{"formula": "TaMoCN", "sg": "P3m1", "xc": "DFT-LDA", "unit cell volume [Å³]": 124.2, "number of atoms in the cell": 12, "volume per atom [Å³]": 10.35}
{"formula": "HfCoO₃", "sg": "R-3, no. 148", "xc": "r2SCAN+U", "unit cell volume (hexagonal axes, Z = 6) [Å³]": 347.1}